Simulation summary

Formula & Symmetry & Functional & Net magnetic moment [μB/atom] \\
\hline
Li8Fe4O11 & P1 & r²SCAN+U & 0.00 \\